DFT results

Q: What does r2SCAN+rVV10 give for Zr2BBr2 (R-3m)?
A: The density is 5.56 g/cm³, the energy above competing phases is -63 meV/atom, the cohesive energy is 5.57 eV/atom and the states at Fermi level is 0.24 per eV per atom.

Task: estimate the r²SCAN result for Au2Ag5 (C2/m).
Answer: density 12.77 g/cm³, mean distance to the nearest neighbour 2.892 Å, lattice constant a 9.219 Å, lattice constant b 4.088 Å, lattice constant c 6.498 Å and β of the conventional cell 97.65 °